First-principles data

Ca2ZrO3 (I4/mmm) was studied in r2SCAN meta-GGA, where its unit cell volume equals 154.8 Å³ and its number of atoms in the cell equals 12.
Sr14Nb6O29 (P1) was studied in HSE06 hybrid DFT, where its unit cell volume (49 atoms) equals 764.9 Å³ and its volume per atom equals 15.61 Å³.
Within PET-OMat-S (machine-learned potential), Mg2Zn2S3Te (Amm2) is found to have a volume of the unit cell of 384.4 Å³ and a number of atoms in the cell of 16.
Within r2SCAN meta-GGA, TaNi4IrAuTe2 (C2/m) is found to have a unit cell volume of 596.9 Å³ and a number of formula units Z of 4.